Simulation summary

1. PtNi6 (R-3): PBEsol (remark: another spin order may be lower) total spin moment per formula unit 4.21 μB
2. GdAgS2 (R3m): LAK (remark: another spin order may be lower) total spin moment per formula unit 7.0 μB
3. CsNb3Sb3 (cesium niobium antimonide) (P-3m1): r2SCAN+rVV10 total spin moment per formula unit 0.00 μB
4. wurtzite CdS (P63mc): HSE06 total spin moment per formula unit 0.00 μB
5. LiFeSe2 (lithium iron selenide) (P63mc): PBEsol (remark: another spin order may be lower) total spin moment per formula unit 1.0 μB
6. CrBeB3O7 (R3m): r2SCAN+U total spin moment per formula unit 0.00 μB
7. CdZnCrO4 (P4322): PBE+U (remark: another spin order may be lower) total spin moment per formula unit 2.00 μB
8. SrInN (strontium indium nitride) (P4/nmm): r2SCAN total spin moment per formula unit 0.00 μB
9. V3FeAl2C2 (vanadium iron aluminum carbide) (P3m1): LDA (remark: another spin order may be lower) total spin moment per formula unit 1.72 μB
10. GeIr2O7 (C2/c): r2SCAN+rVV10 total spin moment per formula unit 0.00 μB
11. Sr5Pd4S (strontium palladium sulfide) (Immm): r2SCAN total spin moment per formula unit 0.00 μB
12. Li-Ir-Pt-Al compound LiIrPtAl (R3m): r2SCAN total spin moment per formula unit 0.00 μB
13. TeSO5 (P-1): r2SCAN+D4 total spin moment per formula unit 0.00 μB
14. double perovskite MoMnBa2O6: HSEsol (remark: other calculations of this phase find no net moment) total spin moment per formula unit 5.00 μB
15. Zn2SnSiN4 (Pna21): r2SCAN+rVV10 total spin moment per formula unit 0.00 μB
16. lacunar spinel V4GaSe8 (F-43m): vdW-DF2 total spin moment per formula unit 5.00 μB
17. HfTi4N4 (C2/m): r2SCAN total spin moment per formula unit 0.00 μB
18. Fe-Rh-Au compound FeRhAu (P4/nmm): r2SCAN (remark: another spin order may be lower) total spin moment per formula unit 3.55 μB
19. NaNbSi2O7·3H2O (P1): PBE0 total spin moment per formula unit 0.00 μB
20. Cr4O8H3 (Pm): PBE+U total spin moment per formula unit 11.00 μB
21. Ni3V2S8 (nickel vanadium sulfide) (Pbam): r2SCAN total spin moment per formula unit 0.00 μB
22. AlCa2SiH2 (R3m): r2SCAN+rVV10 total spin moment per formula unit 0.00 μB
23. Fe-Ni compound FeNi3 (I4/mmm): r2SCAN (remark: not the ground state; doubtful) total spin moment per formula unit 0.64 μB
24. AlSiCN (P3m1): r2SCAN total spin moment per formula unit 0.00 μB